DFT results

Cs3BN2 (space group P21/c) by r2SCAN+rVV10 => unit cell volume (24 atoms) 613.9 Å³, volume per atom 25.58 Å³
BiGaPd5 (space group P4/mmm) by r2SCAN => volume of the unit cell (7 atoms) 117.4 Å³